First-principles data

| Compound | Symmetry | Method | Result |
|---|---|---|---|
| Cs3In2I5Br2 | I4/mmm | r²SCAN+rVV10 | interband part of Im ε(ω) at a photon energy of 3 eV 0.90; interband part of Im ε(ω) at a photon energy of 5 eV 2.6 |
| Pt₄LaBa₅ | C2/m | r²SCAN | interband part of Im ε(ω) at a photon energy of 0.5 eV 39; interband part of Im ε(ω) at a photon energy of 0.75 eV 31; interband part of Im ε(ω) at a photon energy of 1 eV 19; interband part of Im ε(ω) at a photon energy of 1.25 eV 14; interband part of Im ε(ω) at a photon energy of 1.5 eV 11; interband part of Im ε(ω) at a photon energy of 2 eV 7.6 |
| Ra2Ge | Pnma | r²SCAN | interband part of Im ε(ω) at a photon energy of 3 eV 11; interband part of Im ε(ω) at a photon energy of 5 eV 3.0 |
| ScMgRhPd | F-43m | r²SCAN | interband part of Im ε(ω) at a photon energy of 3 eV 7.5; interband part of Im ε(ω) at a photon energy of 5 eV 11 |
| ZnCuPdSc | F4̄3m | r²SCAN | interband part of Im ε(ω) at a photon energy of 3 eV 8.6; interband part of Im ε(ω) at a photon energy of 5 eV 8.5 |
| Zn₅Ag₂La | Immm | r²SCAN | interband part of Im ε(ω) at a photon energy of 3 eV 7.5; interband part of Im ε(ω) at a photon energy of 5 eV 5.5 |
| B2 AgSc | - | r²SCAN | interband part of Im ε(ω) at a photon energy of 0.5 eV 71; interband part of Im ε(ω) at a photon energy of 0.75 eV 16; interband part of Im ε(ω) at a photon energy of 1 eV 6.6; interband part of Im ε(ω) at a photon energy of 1.25 eV 7.5; interband part of Im ε(ω) at a photon energy of 1.5 eV 6.9; interband part of Im ε(ω) at a photon energy of 2 eV 5.7 |
| Ir₂CoScB | P4/mmm | r²SCAN | interband part of Im ε(ω) at a photon energy of 0.5 eV 6.8; interband part of Im ε(ω) at a photon energy of 0.75 eV 8.6; interband part of Im ε(ω) at a photon energy of 1 eV 14; interband part of Im ε(ω) at a photon energy of 1.25 eV 17; interband part of Im ε(ω) at a photon energy of 1.5 eV 17; interband part of Im ε(ω) at a photon energy of 2 eV 15 |
| Nb₂Se₃S | P3m1 | r²SCAN+rVV10 | interband part of Im ε(ω) at a photon energy of 0.5 eV 0.40; interband part of Im ε(ω) at a photon energy of 0.75 eV 0.83; interband part of Im ε(ω) at a photon energy of 1 eV 4.6; interband part of Im ε(ω) at a photon energy of 1.25 eV 6.0; interband part of Im ε(ω) at a photon energy of 1.5 eV 6.6; interband part of Im ε(ω) at a photon energy of 2 eV 5.5 |
| LaCu4Zn2 | I4/mmm | r²SCAN | interband part of Im ε(ω) at a photon energy of 0.5 eV 72; interband part of Im ε(ω) at a photon energy of 0.75 eV 45; interband part of Im ε(ω) at a photon energy of 1 eV 34; interband part of Im ε(ω) at a photon energy of 1.25 eV 28; interband part of Im ε(ω) at a photon energy of 1.5 eV 23; interband part of Im ε(ω) at a photon energy of 2 eV 20 |
| IrYLa₂Ca | P4/mmm | r²SCAN | interband part of Im ε(ω) at a photon energy of 0.5 eV 47; interband part of Im ε(ω) at a photon energy of 0.75 eV 35; interband part of Im ε(ω) at a photon energy of 1 eV 30; interband part of Im ε(ω) at a photon energy of 1.25 eV 26; interband part of Im ε(ω) at a photon energy of 1.5 eV 17; interband part of Im ε(ω) at a photon energy of 2 eV 16 |
| Mg₂La₃Ge₄ | C2/m | r²SCAN | interband part of Im ε(ω) at a photon energy of 0.5 eV 20; interband part of Im ε(ω) at a photon energy of 0.75 eV 24; interband part of Im ε(ω) at a photon energy of 1 eV 22; interband part of Im ε(ω) at a photon energy of 1.25 eV 23; interband part of Im ε(ω) at a photon energy of 1.5 eV 21; interband part of Im ε(ω) at a photon energy of 2 eV 20 |
| Au₄Ag₅Pt | P4/mmm | r²SCAN | interband part of Im ε(ω) at a photon energy of 0.5 eV 87; interband part of Im ε(ω) at a photon energy of 0.75 eV 29; interband part of Im ε(ω) at a photon energy of 1 eV 19; interband part of Im ε(ω) at a photon energy of 1.25 eV 11; interband part of Im ε(ω) at a photon energy of 1.5 eV 8.7; interband part of Im ε(ω) at a photon energy of 2 eV 7.0 |
| Ni₄LaP₁₂ | Im3̄ | r²SCAN | interband part of Im ε(ω) at a photon energy of 0.5 eV 86; interband part of Im ε(ω) at a photon energy of 0.75 eV 54; interband part of Im ε(ω) at a photon energy of 1 eV 29; interband part of Im ε(ω) at a photon energy of 1.25 eV 26; interband part of Im ε(ω) at a photon energy of 1.5 eV 25; interband part of Im ε(ω) at a photon energy of 2 eV 21 |
| Os₂B₃ | P6₃/mmc | r²SCAN | interband part of Im ε(ω) at a photon energy of 3 eV 13; interband part of Im ε(ω) at a photon energy of 5 eV 18 |
| In₃Rh₂Zr₃ | P6̄2m | r²SCAN | interband part of Im ε(ω) at a photon energy of 3 eV 16; interband part of Im ε(ω) at a photon energy of 5 eV 9.5 |
| SrAuGa4 | Cmcm | r²SCAN | interband part of Im ε(ω) at a photon energy of 3 eV 12; interband part of Im ε(ω) at a photon energy of 5 eV 4.6 |
| In₂ZnRhBa | P4/mmm | r²SCAN | interband part of Im ε(ω) at a photon energy of 3 eV 12; interband part of Im ε(ω) at a photon energy of 5 eV 5.5 |
| Pt₃RuSc₄ | I4/mmm | r²SCAN | interband part of Im ε(ω) at a photon energy of 0.5 eV 77; interband part of Im ε(ω) at a photon energy of 0.75 eV 52; interband part of Im ε(ω) at a photon energy of 1 eV 34; interband part of Im ε(ω) at a photon energy of 1.25 eV 18; interband part of Im ε(ω) at a photon energy of 1.5 eV 15; interband part of Im ε(ω) at a photon energy of 2 eV 9.8 |
| Bi₂CaSb | P4/mmm | r²SCAN+rVV10 | interband part of Im ε(ω) at a photon energy of 0.5 eV 75; interband part of Im ε(ω) at a photon energy of 0.75 eV 67; interband part of Im ε(ω) at a photon energy of 1 eV 44; interband part of Im ε(ω) at a photon energy of 1.25 eV 39; interband part of Im ε(ω) at a photon energy of 1.5 eV 36; interband part of Im ε(ω) at a photon energy of 2 eV 17 |
| NiNb₃B₇ | Cmcm | r²SCAN | interband part of Im ε(ω) at a photon energy of 0.5 eV 81; interband part of Im ε(ω) at a photon energy of 0.75 eV 46; interband part of Im ε(ω) at a photon energy of 1 eV 39; interband part of Im ε(ω) at a photon energy of 1.25 eV 35; interband part of Im ε(ω) at a photon energy of 1.5 eV 31; interband part of Im ε(ω) at a photon energy of 2 eV 25 |
| CdNd₂Ge₂ | P4/mbm | r²SCAN | interband part of Im ε(ω) at a photon energy of 3 eV 18; interband part of Im ε(ω) at a photon energy of 5 eV 7.7 |
| GaZn₄ | R3̄m | r²SCAN | interband part of Im ε(ω) at a photon energy of 3 eV 11; interband part of Im ε(ω) at a photon energy of 5 eV 1.6 |
| Ga₁₁La₃ | Immm | r²SCAN | interband part of Im ε(ω) at a photon energy of 3 eV 19; interband part of Im ε(ω) at a photon energy of 5 eV 6.4 |
| SnY₄S₂ | Cmcm | r²SCAN+rVV10 | interband part of Im ε(ω) at a photon energy of 0.5 eV 41; interband part of Im ε(ω) at a photon energy of 0.75 eV 36; interband part of Im ε(ω) at a photon energy of 1 eV 21; interband part of Im ε(ω) at a photon energy of 1.25 eV 13; interband part of Im ε(ω) at a photon energy of 1.5 eV 10; interband part of Im ε(ω) at a photon energy of 2 eV 11 |
| La2Rh3GaGe4 | P-4m2 | r²SCAN | interband part of Im ε(ω) at a photon energy of 0.5 eV 62; interband part of Im ε(ω) at a photon energy of 0.75 eV 37; interband part of Im ε(ω) at a photon energy of 1 eV 31; interband part of Im ε(ω) at a photon energy of 1.25 eV 29; interband part of Im ε(ω) at a photon energy of 1.5 eV 20; interband part of Im ε(ω) at a photon energy of 2 eV 13 |
| Pt₉Pd₂Ir | P4/mmm | r²SCAN | interband part of Im ε(ω) at a photon energy of 3 eV 11; interband part of Im ε(ω) at a photon energy of 5 eV 4.5 |
| Al₃GaAg₁₂ | P4/mmm | r²SCAN | interband part of Im ε(ω) at a photon energy of 3 eV 5.5; interband part of Im ε(ω) at a photon energy of 5 eV 4.2 |
| PdNTe | P2₁/c | r²SCAN+rVV10 | interband part of Im ε(ω) at a photon energy of 3 eV 4.8; interband part of Im ε(ω) at a photon energy of 5 eV 5.1 |
| AlTi₇ | Fm3̄m | r²SCAN | interband part of Im ε(ω) at a photon energy of 3 eV 16; interband part of Im ε(ω) at a photon energy of 5 eV 7.9 |
| Ba3Au4In4 | Immm | r²SCAN | interband part of Im ε(ω) at a photon energy of 0.5 eV 65; interband part of Im ε(ω) at a photon energy of 0.75 eV 46; interband part of Im ε(ω) at a photon energy of 1 eV 35; interband part of Im ε(ω) at a photon energy of 1.25 eV 27; interband part of Im ε(ω) at a photon energy of 1.5 eV 21; interband part of Im ε(ω) at a photon energy of 2 eV 16 |
| PtRhFe₆ | P4/mmm | r²SCAN | interband part of Im ε(ω) at a photon energy of 0.5 eV 91; interband part of Im ε(ω) at a photon energy of 0.75 eV 49; interband part of Im ε(ω) at a photon energy of 1 eV 29; interband part of Im ε(ω) at a photon energy of 1.25 eV 25; interband part of Im ε(ω) at a photon energy of 1.5 eV 22; interband part of Im ε(ω) at a photon energy of 2 eV 20 |